Simulation summary

formula	symmetry	functional	unit cell volume (6 atoms) [Å³]
TaPtGe	P21/m	MACE-MPA-0 (machine-learned potential)	100.5